1. K3LuSi3O9 (space group Pmn21): r2SCAN field gradient Vzz (Lu) 6.41 ×10²¹ V/m², field gradient's asymmetry (Lu) 0.95, quadrupole coupling size (Lu) 541 MHz, highest NQR line (Lu) 105 MHz